## LiNbPtZn (F-43m)
rSCAN results
ΔH<sub>f</sub>: -0.49 eV per atom